Simulation summary

When hexagonal Ta2V2AuC3 (space group P63/mmc, hexagonal) is calculated with r2SCAN meta-GGA, the unit-cell volume is 190.9 Å³ and the number of formula units Z is 2.
When LiMg24Zr4 (space group I-43m) is calculated with r2SCAN meta-GGA, the unit-cell volume (58 atoms) is 1299 Å³.
When orthorhombic WTiNb2C4 (space group Pmm2, orthorhombic) is calculated with SevenNet-0 (machine-learned potential), the unit-cell volume (Z = 1) is 89.21 Å³ and the volume per atom is 11.15 Å³.
When tetragonal Bi2RuAlO6 (space group P4/mmm, tetragonal) is calculated with r2SCAN meta-GGA, the unit-cell volume is 114.8 Å³ and the number of atoms in the cell is 10.
We ran DFT (PBEsol) on orthorhombic Sc2YAlN4 (space group Pmmm, orthorhombic) and found that its unit-cell volume (Z = 1) is 90.68 Å³.
When monoclinic NiCuZn (space group P2/m, monoclinic) is calculated with r2SCAN meta-GGA, the unit-cell volume is 138.6 Å³ and the number of formula units Z is 4.
We ran DFT-LDA on orthorhombic AgIn2NiBi2 (space group F222, orthorhombic) and found that its unit-cell volume is 517.0 Å³ and its number of atoms in the cell is 24.
We ran PET-OMat-S (machine-learned potential) on MgScCo3Ni (space group R3m) and found that its unit-cell volume (hexagonal axes, 18 atoms) is 241.7 Å³.
When triclinic C15H12N10O2 (space group P-1, triclinic) is calculated with r2SCAN+rVV10, the unit-cell volume (78 atoms) is 755.0 Å³.
We ran HSE06+D3 on triclinic AlInGa6Te4Se4 (space group P1, triclinic) and found that its unit-cell volume is 459.9 Å³ and its number of atoms in the cell is 16.
When orthorhombic Cd2HgZnSe4 (space group Amm2, orthorhombic) is calculated with r2SCAN meta-GGA, the unit-cell volume is 438.1 Å³ and the number of formula units Z is 2.
We ran r2SCAN meta-GGA on hexagonal Co3RhIr2 (space group P-62m, hexagonal) and found that its unit-cell volume is 76.62 Å³, its number of atoms in the cell is 6 and its volume per atom is 12.77 Å³.
We ran MACE-MPA-0+D3(BJ) (machine-learned potential) on rhombohedral ZrSeHCl (space group R3m, rhombohedral) and found that its unit-cell volume (hexagonal axes, Z = 3) is 225.6 Å³.
When AuGa (space group Pnma) is calculated with PET-MAD-S 1.6 (machine-learned potential), the unit-cell volume is 142.3 Å³ and the number of atoms in the cell is 8.
We ran DFT (PBEsol) on triclinic Zr3NbTa6Si8 (space group P1, triclinic) and found that its unit-cell volume (18 atoms) is 289.0 Å³.
We ran r2SCAN+rVV10 on orthorhombic Rb7CaSbTe3 (space group Immm, orthorhombic) and found that its unit-cell volume is 2327 Å³ and its number of atoms in the cell is 48.
We ran r2SCAN+U on orthorhombic BaY2NiO5 (space group Immm, orthorhombic) and found that its unit-cell volume (Z = 2) is 246.6 Å³ and its volume per atom is 13.70 Å³.
We ran DFT (PBE) on rhombohedral barium nitride hydride (space group R-3m, rhombohedral) and found that its unit-cell volume (hexagonal axes) is 290.3 Å³, its number of formula units Z is 3 and its volume per atom is 24.19 Å³.
We ran r2SCAN meta-GGA on monoclinic Zn2CdHg4STe6 (space group Cm, monoclinic) and found that its unit-cell volume (28 atoms) is 889.3 Å³ and its volume per atom is 31.76 Å³.
We ran r2SCAN meta-GGA on C14 VBe2 (space group P63/mmc, hexagonal) and found that its unit-cell volume (Z = 4) is 116.3 Å³.
When Hf2IrSi2 (space group C2/m) is calculated with r2SCAN meta-GGA, the unit-cell volume is 327.7 Å³ and the number of atoms in the cell is 20.
When monoclinic germanium monosulfide (space group P21/m, monoclinic) is calculated with r2SCAN+rVV10, the unit-cell volume (4 atoms) is 83.01 Å³ and the volume per atom is 20.75 Å³.
When AgCoAl (space group I4mm) is calculated with r2SCAN meta-GGA, the unit-cell volume is 81.44 Å³, the number of formula units Z is 2 and the volume per atom is 13.57 Å³.
When trigonal Ni2Ga2Si (space group P3m1, trigonal) is calculated with revTPSS, the unit-cell volume (5 atoms) is 64.95 Å³.
We ran r2SCAN+U on monoclinic AgV2O6 (space group C2/c, monoclinic) and found that its unit-cell volume (Z = 4) is 527.8 Å³ and its volume per atom is 14.66 Å³.
When InAlPAs (space group R3m) is calculated with GFN1-xTB (tight binding), the unit-cell volume (hexagonal axes) is 283.0 Å³, the number of formula units Z is 3 and the volume per atom is 23.59 Å³.
When triclinic Ba4ScMo3F20 (space group P-1, triclinic) is calculated with r2SCAN+U, the unit-cell volume (28 atoms) is 544.3 Å³.
We ran r2SCAN+rVV10 on orthorhombic Rb2CoTiS4 (space group Fddd, orthorhombic) and found that its unit-cell volume (64 atoms) is 1745 Å³.
When monoclinic selenium monosulfide (space group C2, monoclinic) is calculated with DFT-LDA, the unit-cell volume is 257.5 Å³ and the number of atoms in the cell is 12.
We ran r2SCAN meta-GGA on hexagonal TiMo3N4 (space group P63mc, hexagonal) and found that its unit-cell volume is 159.2 Å³ and its number of atoms in the cell is 16.
When KNaSnPbBr6 (space group R3) is calculated with PET-OMat-S (machine-learned potential), the unit-cell volume (hexagonal axes, 30 atoms) is 1107 Å³.
We ran HSE06 hybrid DFT on Li2GeF6 (space group P-31m) and found that its unit-cell volume (9 atoms) is 88.65 Å³.